{"compound": "AgAuPdSn", "space_group": "No. 216", "method": "PET-OMat-S (machine-learned potential)", "volume of the unit cell (16 atoms) [Å³]": 294.1, "volume per atom [Å³]": 18.38}
{"compound": "TlTaI₆", "space_group": "No. 15", "method": "r2SCAN+rVV10", "volume of the unit cell (32 atoms) [Å³]": 1256}